Simulation summary

| Crystal | Symmetry | Functional | Unit cell volume (6 atoms) [Å³] |
|---|---|---|---|
| As₂Cl₂PtTa | #6 | DFT-LDA | 119.8 |